First-principles data

Q: What does HSE06 give for substitutional ytterbium on the lanthanum site in amorphous O-La (40 at.% La, balance O) (⟨…⟩ over sites) (remark: this method failed its lab check; a learned potential made the glass)?
A: The transition level above valence band (+1/0) is 0.63 eV, the transition level below conduction band (+1/0) is 4.13 eV, the transition level above valence band (0/-1) is 4.05 eV and the transition level below conduction band (0/-1) is 0.71 eV.

Q: What does HSE06 give for substitutional chromium on the arsenic site in orpiment (arsenic trisulfide) (site multiplicity 4, Wyckoff letter e, coordinates 0.38 0.18 0.01)?
A: The transition level above valence band (+1/0) is 0.07 eV, the transition level below conduction band (+1/0) is 2.65 eV, the transition level above valence band (0/-1) is 1.74 eV and the transition level below conduction band (0/-1) is 0.98 eV.

Task: estimate the r2SCAN result for a pair made of substitutional lithium on the aluminum site and substitutional calcium on the aluminum site in w-aluminum nitride.
Answer: transition level above valence band (0/-2) 0.95 eV and transition level above valence band (-2/-3) 2.16 eV

Q: What does HSE06 give for a pair made of substitutional sulfur on the carbon site and antisite carbon on the silicon sublattice in 4H-silicon carbide (remark: C_Si–S_C(+2) can rearrange into a lower defect; C_Si–S_C can rearrange into a lower defect)?
A: The transition level above valence band (+2/+1) is 1.50 eV and the transition level below conduction band (+2/+1) is 1.64 eV.

Q: What does r2SCAN with HSE06 band edges give for interstitial O in MgSn2O3 (Pnma) (remark: further charges may be stable)?
A: The transition level above valence band (0/-2) is 1.21 eV and the transition level below conduction band (0/-2) is 0.42 eV.

Task: estimate the r2SCAN+rVV10 with HSE06 band edges result for substitutional praseodymium on the tin site in Se8Sn2Zr3 (C2/m, no. 12) (remark: 4f levels left out).
Answer: transition level above valence band (+1/0) 0.90 eV and transition level below conduction band (+1/0) 0.00 eV

Task: estimate the HSE06 result for substitutional tin on the silicon site in α-silicon nitride (Wyckoff position 6c at (0.08, 0.51, 0)) (remark: further charges may be stable).
Answer: transition level above valence band (0/-2) 4.52 eV and transition level below conduction band (0/-2) 1.61 eV

Q: What does r2SCAN with HSE06 band edges give for the nitrogen self-interstitial in N3Sc2Y (P-3m1, no. 164) (remark: further charges may be stable)?
A: The transition level above valence band (0/-1) is 0.84 eV.

Q: What does r2SCAN with HSE06 band edges give for Li on Ca's site in Ca(SCN)2 (C2/c) (remark: further charges may be stable)?
A: The transition level above valence band (0/-1) is 1.03 eV and the transition level below conduction band (0/-1) is 3.56 eV.

Task: estimate the DD-RSH-CAM result for Ba on Te's site in Ba2P2TeO9 (P-1).
Answer: transition level above valence band (-1/-2) 2.84 eV and transition level below conduction band (-1/-2) 4.25 eV

Q: What does HSE06 give for La on Ba's site in BaCa5Te6 (C2/m) (remark: further charges may be stable)?
A: The transition level above valence band (+1/0) is 2.22 eV and the transition level below conduction band (+1/0) is 0.04 eV.

Task: estimate the r2SCAN with HSE06 band edges result for substitutional barium on the potassium site in Ag4K2S3 (C2/m, no. 12) (site multiplicity 4, Wyckoff letter i, coordinates 0.17, 0, 0.34).
Answer: transition level above valence band (+1/0) 0.86 eV and transition level below conduction band (+1/0) 0.02 eV

Q: What does r2SCAN with HSE06 band edges give for substitutional nitrogen on the oxygen site in In2O16Rb2Te6 (P-1, no. 2) (site multiplicity 2, Wyckoff letter i, coordinates 0.23, 0.57, 0.73)?
A: The transition level above valence band (+3/+2) is 0.65 eV, the transition level below conduction band (+3/+2) is 3.66 eV, the transition level above valence band (0/-1) is 1.39 eV and the transition level below conduction band (0/-1) is 2.91 eV.

Q: What does r2SCAN+rVV10 with HSE06 band edges give for substitutional tantalum on the thorium site in ThCl4 (thorium tetrachloride) (I41/amd, no. 141)?
A: The transition level above valence band (+1/0) is 2.66 eV, the transition level below conduction band (+1/0) is 2.66 eV, the transition level above valence band (0/-1) is 3.63 eV and the transition level below conduction band (0/-1) is 1.68 eV.

Q: What does HSE06 give for Ag on Nb's site in AgNb3O8 (Ibam) (site 8j at 0.24 0.23 0) (remark: further charges may be stable)?
A: The transition level above valence band (+1/0) is 0.10 eV, the transition level below conduction band (+1/0) is 2.94 eV, the transition level above valence band (0/-2) is 0.64 eV, the transition level below conduction band (0/-2) is 2.40 eV, the transition level above valence band (-2/-3) is 1.25 eV and the transition level below conduction band (-2/-3) is 1.79 eV.

Q: What does r2SCAN+rVV10 with HSE06 band edges give for the copper interstitial in Se2Te (R-3m, no. 166)?
A: The transition level above valence band (+1/0) is 0.41 eV and the transition level below conduction band (+1/0) is 0.00 eV.